Simulation summary

r2SCAN+rVV10 run on BaZrO3(100) covered by Ag(110), fit 2 (remark: this method failed a lab check: work of separation) finished: work of interfacial separation = 1.07 J m-2
r2SCAN+rVV10 run on Ga(010) on WSi2(110) (molybdenum disilicide structure) finished: work of separation (WoS) = 2.38 J m-2, W_adh (upper limit 2 × metal surface energy) = 2.38 J m-2, equilibrium interfacial distance d_0 = 2.22 Å
r2SCAN+rVV10 run on P4/nmm BiOBr(001) on Cmcm Sr2Ta2O7(010) finished: work of interfacial separation = 0.360 J m-2, minimum interfacial distance = 3.21 Å, potential step due to the interface dipole = -0.144 eV
r2SCAN+rVV10 run on tetragonal BaTiO3(110) covered by CrSBr(001) finished: work of interfacial separation = 0.220 J m-2, minimum interfacial distance = 3.02 Å, potential step due to the interface dipole = -0.0970 eV
r2SCAN+rVV10 run on SnO2(100) covered by hexagonal C(0001) (remark: this method failed a lab check: work of separation) finished: work of interfacial separation = 0.34 J m-2
r2SCAN+rVV10 run on BeO(0001)A covered by PrHg(111) (remark: this method failed a lab check: work of separation) finished: work of interfacial separation = 2.04 J m-2
r2SCAN+rVV10 run on CdO(100) covered by cubic ZnS(100) finished: work of interfacial separation = 1.01 J m-2, minimum interfacial distance = 1.97 Å, potential step due to the interface dipole = 1.10 eV
r2SCAN+rVV10 run on I-42m Cu2CdSnTe4(001) on Fm-3m BaO(100) finished: work of interfacial separation = 0.58 J m-2, minimum interfacial distance = 1.88 Å, potential step due to the interface dipole = 1.45 eV
r2SCAN+rVV10 run on MgB2(10-10) covered by Nb5Si3(110) finished: work of interfacial separation = 4.87 J m-2, minimum interfacial distance = 2.11 Å, ΔΦ (film relative to the substrate) = -0.71 eV
r2SCAN+rVV10 run on NiSi(111) covered by ThN(111), fit 4 finished: work of interfacial separation = 3.79 J m-2, minimum interfacial distance = 2.60 Å, ΔΦ (film relative to the substrate) = -0.821 eV
r2SCAN+rVV10 run on Au(111) on a ZnTiO3(0001) substrate (remark: this method failed a lab check: a work of adhesion's change between two substrates) finished: work of separation (WoS) = 0.89 J m-2, W_adh (upper limit 2 × metal surface energy) = 0.89 J m-2, Young's contact angle = 106 degrees
r2SCAN+rVV10 run on RuAl(100) covered by TiW(100) [bcc (100)] finished: work of interfacial separation = 6.00 J m-2, minimum interfacial distance = 2.22 Å, ΔΦ (film relative to the substrate) = -0.547 eV